Computed values

| Crystal | Space group | Case | Method | Density of states within about 0.2 eV of the Fermi level [states/eV per atom] |
|---|---|---|---|---|
| LaCuO3 | R-3c | +1% biaxial strain in the (0001) plane | LAK | 0.253 |